Computed values

r2SCAN run on Al2Pd9Mn (#123) finished: energy above hull = 34 meV/atom, cohesive energy = 4.46 eV/atom, states at Fermi level = 0.78 per eV per atom, unenhanced Sommerfeld coefficient = 22.1 mJ/(mol K²), density = 10.11 g/cm³
r2SCAN run on Ti8C3N4 (#12) finished: energy above hull = 26 meV/atom, cohesive energy = 6.80 eV/atom, states at Fermi level = 0.26 per eV per atom, unenhanced Sommerfeld coefficient = 9.2 mJ/(mol K²), density = 5.08 g/cm³
r2SCAN run on Rb2Mg5Pb3 (I4/mmm) finished: energy above hull = 0.0 meV/atom, cohesive energy = 2.08 eV/atom, states at Fermi level = 0.38 per eV per atom, unenhanced Sommerfeld coefficient = 9.0 mJ/(mol K²), density = 4.86 g/cm³, formation energy with spin-orbit coupling = -0.248 eV/atom
r2SCAN run on Y3Fe8Ni (R-3m) finished: energy above hull = 28 meV/atom, cohesive energy = 4.58 eV/atom, states at Fermi level = 0.54 per eV per atom, unenhanced Sommerfeld coefficient = 15.2 mJ/(mol K²), density = 6.85 g/cm³
r2SCAN run on SrCaNi2As2 (P-3m1) finished: energy above hull = 11 meV/atom, cohesive energy = 4.04 eV/atom, states at Fermi level = 0.67 per eV per atom, unenhanced Sommerfeld coefficient = 9.48 mJ/(mol K²), density = 5.36 g/cm³
r2SCAN run on Rh6CeSi4 (#187) finished: energy above hull = 0.0 meV/atom, cohesive energy = 6.06 eV/atom, states at Fermi level = 0.37 per eV per atom, unenhanced Sommerfeld coefficient = 9.7 mJ/(mol K²), density = 9.05 g/cm³
r2SCAN run on Zn2Ru2LaB (#123) finished: energy above hull = 0.0 meV/atom, cohesive energy = 4.70 eV/atom, states at Fermi level = 0.44 per eV per atom, unenhanced Sommerfeld coefficient = 6.18 mJ/(mol K²), density = 8.17 g/cm³
r2SCAN run on Pd2In2Sn (Pmmn) finished: energy above hull = 50 meV/atom, cohesive energy = 3.71 eV/atom, states at Fermi level = 0.28 per eV per atom, unenhanced Sommerfeld coefficient = 3.30 mJ/(mol K²), density = 9.16 g/cm³, formation energy with spin-orbit coupling = -0.456 eV/atom
r2SCAN run on InPt4Y2Si3 (#115) finished: energy above hull = 66 meV/atom, cohesive energy = 5.80 eV/atom, states at Fermi level = 0.49 per eV per atom, unenhanced Sommerfeld coefficient = 11.4 mJ/(mol K²), density = 10.57 g/cm³, formation energy with spin-orbit coupling = -1.049 eV/atom
r2SCAN run on AuCuPtLa2 (#11) finished: energy above hull = 87 meV/atom, cohesive energy = 4.96 eV/atom, states at Fermi level = 0.64 per eV per atom, unenhanced Sommerfeld coefficient = 7.50 mJ/(mol K²), density = 10.25 g/cm³, formation energy with spin-orbit coupling = -0.784 eV/atom
r2SCAN run on InPtPdTi (#216) finished: energy above hull = 70 meV/atom, cohesive energy = 4.93 eV/atom, states at Fermi level = 0.78 per eV per atom, unenhanced Sommerfeld coefficient = 7.32 mJ/(mol K²), density = 11.69 g/cm³, formation energy with spin-orbit coupling = -0.709 eV/atom
r2SCAN run on GaAgCu (#12) finished: energy above hull = 56 meV/atom, cohesive energy = 3.22 eV/atom, states at Fermi level = 0.24 per eV per atom, unenhanced Sommerfeld coefficient = 1.68 mJ/(mol K²), density = 8.88 g/cm³
r2SCAN run on Ga3MgBa (#63) finished: energy above hull = 92 meV/atom, cohesive energy = 2.81 eV/atom, states at Fermi level = 0.45 per eV per atom, unenhanced Sommerfeld coefficient = 5.35 mJ/(mol K²), density = 4.83 g/cm³
r²SCAN+U run on CaLaMn2O6 (P21/m) finished: energy above hull = 0.0 meV/atom, states at Fermi level = 0.13 per eV per atom, unenhanced Sommerfeld coefficient = 3.1 mJ/(mol K²), density = 5.67 g/cm³; vs observed: La0.5Ca0.5MnO3 (alloy, orthorhombic perovskite, Pnma): density = 5.69 g/cm³ (powder XRD Rietveld)
r2SCAN run on Co20Mn3B6 (#225) finished: energy above hull = 44 meV/atom, cohesive energy = 5.01 eV/atom, states at Fermi level = 0.75 per eV per atom, unenhanced Sommerfeld coefficient = 51.3 mJ/(mol K²), density = 8.23 g/cm³
r2SCAN run on Nb6WMo (Amm2) finished: energy above hull = 19 meV/atom, cohesive energy = 6.56 eV/atom, states at Fermi level = 1.03 per eV per atom, unenhanced Sommerfeld coefficient = 19.44 mJ/(mol K²), density = 10.02 g/cm³, formation energy with spin-orbit coupling = -0.030 eV/atom
r²SCAN+rVV10 run on Sr2ThHfP4 (P2/m) finished: energy above hull = 43 meV/atom, cohesive energy = 5.36 eV/atom, states at Fermi level = 0.008 per eV per atom, unenhanced Sommerfeld coefficient = 0.16 mJ/(mol K²), density = 5.89 g/cm³, formation energy with spin-orbit coupling = -1.475 eV/atom
r²SCAN+U run on Rb4Ag3NpBr12 (Im-3m) finished: energy above hull = 33 meV/atom, states at Fermi level = 0.17 per eV per atom, unenhanced Sommerfeld coefficient = 8.2 mJ/(mol K²), density = 4.54 g/cm³, states at Fermi level with spin-orbit coupling = 0.18 per eV per atom
r2SCAN run on InPt6Mg5 (#71) finished: energy above hull = 0.0 meV/atom, cohesive energy = 4.62 eV/atom, states at Fermi level = 0.19 per eV per atom, unenhanced Sommerfeld coefficient = 5.5 mJ/(mol K²), density = 12.31 g/cm³, formation energy with spin-orbit coupling = -0.827 eV/atom
r2SCAN run on InRh5Mg6 (#71) finished: energy above hull = 6 meV/atom, cohesive energy = 3.81 eV/atom, states at Fermi level = 0.24 per eV per atom, unenhanced Sommerfeld coefficient = 6.7 mJ/(mol K²), density = 6.91 g/cm³
r2SCAN run on Ba2CuZn4Ga3 (P-4m2) finished: energy above hull = 72 meV/atom, cohesive energy = 2.54 eV/atom, states at Fermi level = 0.40 per eV per atom, unenhanced Sommerfeld coefficient = 9.3 mJ/(mol K²), density = 6.24 g/cm³
r2SCAN run on Cu3Ir2Sc4 (#164) finished: energy above hull = 94 meV/atom, cohesive energy = 5.25 eV/atom, states at Fermi level = 0.50 per eV per atom, unenhanced Sommerfeld coefficient = 10.53 mJ/(mol K²), density = 8.51 g/cm³, formation energy with spin-orbit coupling = -0.568 eV/atom
r²SCAN+rVV10 run on PdFr2P (#38) finished: energy above hull = 13 meV/atom, states at Fermi level = 0.38 per eV per atom, unenhanced Sommerfeld coefficient = 3.52 mJ/(mol K²), density = 6.80 g/cm³, formation energy with spin-orbit coupling = -0.401 eV/atom
r2SCAN run on Sr2Pd3In6 (P-62m) finished: energy above hull = 61 meV/atom, cohesive energy = 3.34 eV/atom, states at Fermi level = 0.41 per eV per atom, unenhanced Sommerfeld coefficient = 10.6 mJ/(mol K²), density = 7.17 g/cm³